First-principles data

orthorhombic GaInTe₂ [#23] by SevenNet-l3i5 (machine-learned potential) => unit cell volume 502.7 Å³, number of formula units Z 4
rhombohedral NbZrN₂ [#166] by DFT (r2SCAN) => unit cell volume (hexagonal axes, 12 atoms) 136.3 Å³
monoclinic Ga₅InHg₂Sr₂ [#5] by BLYP => cell volume V 525.7 Å³, number of formula units Z 2
rhombohedral Al₈C₅S₂ [#166] by HSE06+D3 => conventional cell volume (hexagonal axes) 585.9 Å³, number of formula units Z 3
trigonal Mn₂YDyO₆ [#143] by PBE+U => cell volume V 386.4 Å³, number of atoms in the cell 30
monoclinic SnCdAg₂STe₃ [#9] by hybrid DFT (HSE06) => unit cell volume 1009 Å³, number of atoms in the cell 32
tetragonal W₅NbTa₄ [#123] by DFT (PBEsol) => unit-cell volume 164.9 Å³, number of formula units Z 1
monoclinic Pb₂AgZnBa₂ [#12] by DFT (PBEsol) => cell volume V 772.3 Å³, number of formula units Z 4
cubic Ag₆MgCl₈ [#225] by GFN1-xTB (tight binding) => unit cell volume 1330 Å³, number of formula units Z 4, volume per atom 22.17 Å³
triclinic Ni₉O₁₄ [#2] by r2SCANh => unit cell volume (23 atoms) 208.6 Å³, volume per atom 9.070 Å³
Hg4Se3S [P-43m] by PET-OMAD-S (machine-learned potential) => conventional cell volume 223.4 Å³, number of formula units Z 1
rhombohedral GaInS₂ [#160] by PBE+D3(BJ) => volume of the conventional unit cell (hexagonal axes) 284.6 Å³, number of formula units Z 3, volume per atom 23.72 Å³
tetragonal Hf₂CN [#123] by DFT (LDA) => unit cell volume (Z = 1) 46.23 Å³, volume per atom 11.56 Å³
rhombohedral ScAuS₂ [#166] by DFT (r2SCAN) => unit cell volume (hexagonal axes) 273.0 Å³, number of atoms in the cell 12
Ge9Si7 [P3m1] by SevenNet-l3i5 (machine-learned potential) => cell volume (16 atoms) 355.9 Å³
monoclinic NiPdZr₂Si₄ [#6] by DFT (r2SCAN) => unit cell volume 126.1 Å³, number of atoms in the cell 8
orthorhombic Ga₂Au₃Cu₃ [#69] by PET-OMAD-S (machine-learned potential) => volume of the unit cell 462.8 Å³, number of atoms in the cell 32, volume per atom 14.46 Å³
cubic Zn₂PtPa [#225] by DFT (r2SCAN) => unit-cell volume (Z = 4) 284.0 Å³
monoclinic Nb₄Hf₃N₇ [#12] by SOGGA => volume of the unit cell 303.4 Å³, number of formula units Z 2, volume per atom 10.83 Å³
rhombohedral BiLiTeSe [#160] by r2SCAN+rVV10 => unit cell volume (hexagonal axes, Z = 3) 319.1 Å³, volume per atom 26.59 Å³
wurtzite boron monoarsenide [#186] by PW91 => conventional cell volume (4 atoms) 55.89 Å³
In2GaB2N5 [Cm] by DFT (r2SCAN) => volume of the unit cell 204.4 Å³, number of atoms in the cell 20
Al3PAs2 [P3m1] by PET-OMAD-S (machine-learned potential) => unit cell volume 132.3 Å³, number of formula units Z 1, volume per atom 22.04 Å³
HfTiRhAu3 [P4mm] by SevenNet-l3i5 (machine-learned potential) => unit-cell volume 104.5 Å³, number of atoms in the cell 6, volume per atom 17.42 Å³
triclinic Ca₃CuNi₄S₈O₃₂ [#2] by r2SCAN+U => volume of the unit cell (48 atoms) 569.3 Å³
Bi2SSeTe [R3m] by PBE+D3(BJ) => cell volume (hexagonal axes) 432.3 Å³, number of atoms in the cell 15, volume per atom 28.82 Å³
W3NbC2Si2 [P3m1] by DFT (PBEsol) => unit cell volume 103.4 Å³, number of atoms in the cell 8
trigonal Ti₂CrSiC₄ [#156] by PET-OMat-S (machine-learned potential) => unit cell volume 95.41 Å³, number of formula units Z 1, volume per atom 11.93 Å³
orthorhombic K₃OsNb₂O₁₂B₂ [#25] by DFT (r2SCAN) => conventional cell volume (Z = 2) 514.4 Å³
tetragonal Al₂Pt₂Ba [#139] by DFT (r2SCAN) => cell volume V 216.5 Å³, number of atoms in the cell 10, volume per atom 21.65 Å³
monoclinic Ca₂P₃I [#15] by r2SCANh => cell volume 708.0 Å³, number of formula units Z 4
monoclinic BiInHg₂Sr [#12] by DFT (r2SCAN) => volume of the unit cell (20 atoms) 589.7 Å³